Calculated properties

- KAuH [C2/m]: r2SCAN + spin-orbit coupling spin-orbit-induced spin splitting in the valence band 0.00 meV, valence-band spin-splitting strength αv 0.00 eV Å, CB spin splitting 0.00 meV, spin-splitting strength α in the conduction band 0.00 eV Å
- C9H7AgBF4N7 [No. 11]: r2SCAN + spin-orbit coupling spin-orbit-induced spin splitting in the valence band 0.00 meV, valence-band spin-splitting strength αv 0.00 eV Å, CB spin splitting 0.00 meV, spin-splitting strength α in the conduction band 0.00 eV Å
- ZnC4N2S4O8F12 [No. 14]: r2SCAN + spin-orbit coupling spin-orbit-induced spin splitting in the valence band 0.00 meV, valence-band spin-splitting strength αv 0.00 eV Å, CB spin splitting 0.00 meV, spin-splitting strength α in the conduction band 0.00 eV Å
- Cs6H2Br3F [No. 12]: r2SCAN + spin-orbit coupling spin-orbit-induced spin splitting in the valence band 0.00 meV, valence-band spin-splitting strength αv 0.00 eV Å, CB spin splitting 0.00 meV, spin-splitting strength α in the conduction band 0.00 eV Å
- La2Te4O11 [No. 15]: r2SCAN + spin-orbit coupling spin-orbit-induced spin splitting in the valence band 0.00 meV, valence-band spin-splitting strength αv 0.00 eV Å, CB spin splitting 0.00 meV, spin-splitting strength α in the conduction band 0.00 eV Å
- Rb2LiVSe4 [Fddd]: r2SCAN + spin-orbit coupling spin-orbit-induced spin splitting in the valence band 0.00 meV, valence-band spin-splitting strength αv 0.00 eV Å, CB spin splitting 0.00 meV, spin-splitting strength α in the conduction band 0.00 eV Å
- AgNpO4 [No. 14]: r2SCAN + spin-orbit coupling spin-orbit-induced spin splitting in the valence band 0.00 meV, valence-band spin-splitting strength αv 0.00 eV Å, CB spin splitting 0.00 meV, spin-splitting strength α in the conduction band 0.00 eV Å
- Li4PdHfO6 [C2]: r2SCAN + spin-orbit coupling spin-orbit-induced spin splitting in the valence band 12 meV, CB spin splitting 6 meV
- K4Rh3IrS8 [No. 166]: r2SCAN + spin-orbit coupling spin-orbit-induced spin splitting in the valence band 0.00 meV, valence-band spin-splitting strength αv 0.00 eV Å, CB spin splitting 0.00 meV, spin-splitting strength α in the conduction band 0.00 eV Å
- Y4Hf3O12 [P-1]: r2SCAN + spin-orbit coupling spin-orbit-induced spin splitting in the valence band 0.00 meV, valence-band spin-splitting strength αv 0.00 eV Å, CB spin splitting 0.00 meV, spin-splitting strength α in the conduction band 0.00 eV Å
- LaAgSe2 [No. 19]: r2SCAN + spin-orbit coupling spin-orbit-induced spin splitting in the valence band 5 meV, valence-band spin-splitting strength αv 0.14 eV Å, CB spin splitting 7 meV, spin-splitting strength α in the conduction band 0.09 eV Å
- GeO [No. 57]: r2SCAN + spin-orbit coupling spin-orbit-induced spin splitting in the valence band 0.00 meV, valence-band spin-splitting strength αv 0.00 eV Å, CB spin splitting 0.00 meV, spin-splitting strength α in the conduction band 0.00 eV Å
- C8H8N2O2S4Zn [No. 2]: r2SCAN + spin-orbit coupling spin-orbit-induced spin splitting in the valence band 0.00 meV, valence-band spin-splitting strength αv 0.00 eV Å, CB spin splitting 0.00 meV, spin-splitting strength α in the conduction band 0.00 eV Å
- LaGaPo2 [No. 166]: r2SCAN + spin-orbit coupling spin-orbit-induced spin splitting in the valence band 0.00 meV, valence-band spin-splitting strength αv 0.00 eV Å, CB spin splitting 0.00 meV, spin-splitting strength α in the conduction band 0.00 eV Å
- KIn5S8 [C2/m]: r2SCAN + spin-orbit coupling spin-orbit-induced spin splitting in the valence band 0.00 meV, valence-band spin-splitting strength αv 0.00 eV Å, CB spin splitting 0.00 meV, spin-splitting strength α in the conduction band 0.00 eV Å
- C5H6N2O2 [No. 72]: r2SCAN + spin-orbit coupling spin-orbit-induced spin splitting in the valence band 0.00 meV, valence-band spin-splitting strength αv 0.00 eV Å, CB spin splitting 0.00 meV, spin-splitting strength α in the conduction band 0.00 eV Å